Computed values

1. LaAsTe (Pnma), (2 1 0) surface: r²SCAN surface energy 0.68 J/m2